Q: What does PET-MAD-S 1.6 (machine-learned potential) give for Ti2ScN3 in P-3m1?
A: The G_Hill is 170.2 GPa, the isotropic Young's modulus in the Voigt–Reuss–Hill (VRH) scheme is 413.6 GPa, the C11 is 459.6 GPa, the C12 is 130.7 GPa, the C13 is 138.5 GPa and the C33 is 440.6 GPa.

Q: What does r2SCAN give for HfLiKF6 in P-31c?
A: The highest lattice vibrational frequency is 594 cm⁻¹, the phonon band centre is 255 cm⁻¹, the Debye temperature from the mean phonon frequency is 490 K, the largest gap in the phonon spectrum is 67 cm⁻¹, the zero-point energy (ZPE) is 47.5 meV atom⁻¹ and the c_V(298 K) is 0.567 kJ/(kg K).

Q: What does r2SCAN give for Co2Ga in I4/mmm?
A: The saturation magnetization is 1.07 T and the degree of spin polarisation at the Fermi energy is -58 %.

Task: estimate the r2SCAN result for Mn6NbHf5 in Immm.
Answer: saturation magnetization 0.82 T and degree of spin polarisation at the Fermi energy -24 %

Q: What does r2SCAN+U give for post-perovskite Fe2O3(001) surface (terminated by half a layer of FeO over O, from the bulk band edges)?
A: The CBM depth below vacuum is 4.71 eV.
In the lab, Fe2O3 (α, R-3c) shows a surface electron affinity of 4.5 eV.

Task: estimate the r2SCAN result for ZnCu2GeSe2S2 in Fmm2 (at 600 K).
Answer: cutoff frequency for 50% of the phonon heat transport in 100 nm grains 47 cm⁻¹ and cutoff frequency for 90% of the phonon heat transport in 100 nm grains 98 cm⁻¹

Task: estimate the r2SCAN result for Ga3CuAs2Se2 in P-4m2 (at 1.5 GPa).
Answer: lowest optical phonon frequency at Γ (imaginary shown as negative) 56.03 cm⁻¹

Q: What does Boltzmann equation in r2SCAN give for IrThSb in Pnma?
A: The fractional contribution of intermode tunnelling to κ_ph at T = 300 K from the phonon Boltzmann equation in r2SCAN is 9.49 % and the r2SCAN BTE mode-averaged phonon linewidth normalized by frequency at 300 K is 2.38 %.

Q: What does r2SCAN+U+rVV10 give for NH4MnPO4·H2O in Pmn21?
A: The T_N is 12 K, the T_MF is 34 K, the T_CW is -46 K, the magnon bandwidth W is 3.8 meV and the maximum spin wave speed c_max is 1.4 km/s.

Q: What does r2SCAN give for Sr3Zn4Ge4 in Immm?
A: The unscreened intraband plasma energy is 2.14 eV, the minimum unscreened plasma energy over polarizations is 1.14 eV, the energy of the lowest-lying plasmon is 13.13 eV, the absorptance averaged over the solar spectrum in the opaque limit is 47 %, the T_vis of a 10 nm film is 13 % and the energy width ΔE of the hyperbolic window is 0.00 eV.

Q: What does r2SCAN+rVV10 give for C14H18O10S2 in P-1?
A: The energy above the hull (EAH) is 185 meV atom⁻¹, the cohesive energy (E_coh) is 4.71 eV atom⁻¹ and the density ρ is 1.58 g/cm^3.

Task: estimate the PBEsol result for PtTiSr in P4/nmm (remark: doubtful: two programs disagree under PBEsol).
Answer: ρ_0 × λ (∥ c) 101.3 10⁻¹⁶ Ω m²